Crystal & Symmetry & Method & Density of electronic states at ε$_{F}$ [per eV per atom] \\
\hline
GaPt$_{2}$Mg$_{3}$Ca$_{2}$ & #8 & r²SCAN & 0.50 \\
CaSi$_{23}$ & #223 & r²SCAN & 0.24 \\